Simulation summary

Formula  Symmetry  System  Method  Remark  Result
BiCuPdSe3  P212121  Se vacancy, site 4a at 0.23 0.13 0.91, in the growth that favours it most  r2SCAN with HSE06 band edges  further charges may be stable  defect formation energy ΔH_D,q (q = +2, E_F = E_V) 1.58 eV; defect formation energy ΔH_D,q (q = +1, E_F = E_V) 1.27 eV; defect formation energy ΔH_D,q (q = 0, E_F = E_V) 1.57 eV
CaAl2O4-II  -  N at the O position, crystallographic site 4e at (0.21, 0.07, 0.04), synthesis conditions most favoring the defect  r2SCAN with HSE06 band edges  -  defect formation energy ΔH_D,q (q = +2, E_F = E_V) 0.21 eV; defect formation energy ΔH_D,q (q = 0, E_F = E_V) 2.41 eV; defect formation energy ΔH_D,q (q = -1, E_F = E_V) 5.45 eV
Bi2In4S9  P-3c1, No. 165  Pb at the Bi position, growth conditions giving the lowest defect formation energy  r2SCAN with HSE06 band edges  -  defect formation energy ΔH_D,q (q = -1, E_F = E_V) 1.31 eV
CaAgP  P-62m, No. 189  C at the P position, Wyckoff position 1a at (0, 0, 0), chemical potentials most favourable to the defect  r2SCAN with HSE06 band edges  -  defect formation energy ΔH_D,q (q = 0, E_F = E_V) 3.42 eV; defect formation energy ΔH_D,q (q = -1, E_F = E_V) 3.44 eV